DFT results

LDA run on ordered WSe0.25S1.75 (No. 8) (remark: doubtful: it includes the strain energy of another functional's geometry) finished: mixing energy relative to WSe2 and WS2 in the P63/mmc structure = 2.980 meV atom⁻¹